{"formula": "Sn₃Zr₅N", "sg": "P6₃/mcm, hexagonal", "case": "neutral point defect Zrᵢ, 36-atom cell", "xc": "DFT-HSE06", "density of states within about 0.4 eV of the Fermi level [states/eV per atom]": 0.403}
{"formula": "InAl3(BO3)4", "sg": "R32", "case": "at 300 K", "xc": "DFT-r2SCAN", "frequency below which heat is carried in 100 nm grains (50%) [cm-1]": 166, "frequency below which heat is carried in 100 nm grains (90%) [cm-1]": 357}
{"formula": "Tl₃InP₂Bi₂", "sg": "C2, monoclinic", "xc": "DFT-r2SCAN", "density of states within about 0.2 eV of the Fermi level [states/eV per atom]": 0.060}
{"formula": "SrMn3HfN5", "sg": "Cmcm", "xc": "DFT-r2SCAN", "largest atomic moment [μB]": 3.24, "magnetisation [T]": 0.00, "size of the spin polarisation at Fermi level [%]": 0.00, "lead of parallel spins over the best other order [meV per magnetic atom]": -170}
{"formula": "Au₈Fe₃", "sg": "C2/m, monoclinic", "case": "no spin", "xc": "DFT-PBEsol", "remark": "doubtful: the average over energy may be far from the value at the Fermi level itself, and can even change the other way", "density of states within about 0.4 eV of the Fermi level [states/eV per atom]": 1.692}
{"formula": "cristobalite-type boron phosphate", "xc": "DFT-r2SCAN", "depth of the self-trapped hole's level [eV]": 2.54, "hole self-trapping energy [eV]": 1.014}
{"formula": "Ba2CuCl6", "sg": "P21/c", "xc": "r2SCAN+rVV10 shifted to the HSE06 gap", "refractive index at 589 nm (along b)": 1.78, "refractive index at 589 nm (at 6° from a)": 1.82, "refractive index at 589 nm (nearly perpendicular to the ab plane)": 1.87}
{"formula": "SrCaSn2TeS3", "sg": "Pm", "xc": "DFT-r2SCAN", "remark": "doubtful", "electron effective mass [electron masses]": 0.66}
{"formula": "antiperovskite K₃OI", "case": "point defect Iᵢ, in the growth that favours it most", "xc": "r2SCAN+rVV10 with HSE06 band edges", "formation energy with Fermi level in mid gap [eV]": 3.17}
{"formula": "Ni₂Ca₃O₆", "sg": "R3̄c, rhombohedral", "xc": "r2SCAN+U+rVV10", "formation energy [eV per atom]": -2.3}
{"formula": "OsAg₂NaBr₈", "sg": "P2/m, monoclinic", "case": "189Os Mössbauer spectroscopy", "xc": "r2SCAN+rVV10", "isomer shift against a source of ¹⁸⁹Ir (Os) [mm/s]": 0.85}
{"formula": "indium germanate (In₂Ge₂O₇)", "sg": "Fd3̄m, cubic", "case": "+1.2% uniaxial strain along [110]", "xc": "DFT-HSE06", "theoretical band gap [eV]": 3.1, "lab value": "unstrained In2Ge2O7 (C2/m): band gap = 4.43 eV"}
{"formula": "InBaCsF₆", "sg": "Imma, orthorhombic", "xc": "DFT-r2SCAN", "hole mass (along b) [m_e]": 1.6}
{"formula": "LaSnTe3", "sg": "C2/m", "xc": "r2SCAN+rVV10", "distance to the next valence band [eV]": 0.58}
{"formula": "Ir₂Mg₄GeSi", "sg": "P6̄m2, hexagonal", "xc": "MS-B86bl", "density of states within about 0.4 eV of the Fermi level [states/eV per atom]": 0.273}
{"formula": "hexagonal dysprosium indate", "xc": "DFT-HSE06", "remark": "4f levels left out", "theoretical least direct gap [eV]": 3.81, "theoretical band gap with spin-orbit coupling [eV]": 3.54}
{"formula": "Zn₅Pt₃Ba₂", "sg": "Ibam, orthorhombic", "xc": "DFT-r2SCAN", "resistivity times mean free path along worst axis [×10⁻¹⁶ Ω m²]": 29.5}
{"formula": "Ni2Au", "sg": "Fd-3m", "xc": "DFT-r2SCAN", "remark": "the magnetic order is undecided", "largest atomic moment [μB]": 0.57, "magnetisation [T]": 0.32, "size of the spin polarisation at Fermi level [%]": 58, "lead of parallel spins over the best other order [meV per magnetic atom]": 4}
{"formula": "Na₂NiSe₂O₆", "sg": "P3̄, trigonal", "xc": "r2SCAN+U", "electrons per atom (filled shells, Ni 3d)": 8.2, "band centre from the valence band top (filled shells, Ni 3d) [eV]": -2.56, "electrons per atom (filled shells, Se 4p)": 2.2, "band centre from the valence band top (filled shells, Se 4p) [eV]": -4.98, "electrons per atom (filled shells, O 2p)": 5.0, "band centre from the valence band top (filled shells, O 2p) [eV]": -2.74}
{"formula": "InCuBaSe₃", "sg": "Cmcm, orthorhombic", "xc": "r2SCAN+rVV10 shifted to the HSE06 gap", "refractive index at long wavelengths": 2.95, "electronic permittivity": 8.72, "refractive index at 589 nm": 3.26, "birefringence at long wavelengths": 0.022, "birefringence at 589 nm": 0.634, "onset of direct absorption at 1 per μm [eV]": 0.96}
{"formula": "Ti6Cr7", "sg": "R-3m", "xc": "DFT-r2SCAN", "volume [Å³ per atom]": 14}
{"formula": "ZnPd₃Sr₂", "sg": "P6₃/mmc, hexagonal", "xc": "DFT-r2SCAN", "nearest neighbours (Pd–Zn) [Å]": 2.70, "nearest neighbours (Sr–Pd) [Å]": 3.17}
{"formula": "TiGe₂ on InAs(110)", "xc": "r2SCAN with HSE06 band edges", "remark": "this method failed a lab check: a barrier's change between two contacts on one III–V crystal; this method failed a lab check: a barrier's change between two nitrides or other such compounds on Si or Ge", "electron barrier [eV]": -0.58, "hole barrier [eV]": 0.83}
{"formula": "RhCe₄Br₅", "sg": "C2/m, monoclinic", "xc": "DFT-HSE06", "sizes of the largest moments within atomic spheres (Ce) [μB]": 1.24, "sizes of the largest moments within atomic spheres (Rh) [μB]": 0.17}